DFT results

At the GGA-PBEsol level, Zn2SeO3 (Pn-3m) shows a volume of the unit cell of 147.2 Å³ and a number of formula units Z of 2.
According to r2SCAN0, natisite-type TiLi2GeO5 has a conventional cell volume (Z = 2) of 189.2 Å³.